First-principles data

crystal & space group & method & volume-specific absorption cross-section σ_abs/V of a small sphere in H₂O (400–700 nm) [μm²/μm³] & volume-specific absorption cross-section σ_abs/V of a small sphere in H₂O (700–1350 nm) [μm²/μm³] \\
\hline
NiRuAs & F-43m & r²SCAN & 19 & 5.6 \\
Sb4S3 & R-3m, rhombohedral & r²SCAN+rVV10 & 7.1 & 2.2 \\
ZnRu4Si3 & P4/mmm, tetragonal & r²SCAN & 11 & 13 \\
RhRuNiNb & Pmmm, orthorhombic & r²SCAN & 7.3 & 2.7 \\
SnGa4Au3Sr2 & P-4m2, tetragonal & r²SCAN & 19 & 5.4 \\
YScNi2 & Fm-3m & r²SCAN & 21 & 8.7 \\
RuCrVNb & P4mm, tetragonal & r²SCAN & 7.8 & 3.5 \\
CsCl-type RuSi & Pm-3m & r²SCAN & 10 & 10 \\
AlZnTi4C2 & P-6m2, hexagonal & r²SCAN & 14 & 6.7 \\
ZrHfSi & Fmmm, orthorhombic & r²SCAN & 14 & 4.9 \\
NiMoB2 & P2_1/m, monoclinic & r²SCAN & 11 & 4.0 \\
LaMgAg2 & Amm2 & r²SCAN & 27 & 4.9 \\